Zr2N in P42/mnm, #136 was studied in DFT (PBEsol), where its unit cell volume equals 94.47 Å³, its number of formula units Z equals 2 and its volume per atom equals 15.75 Å³.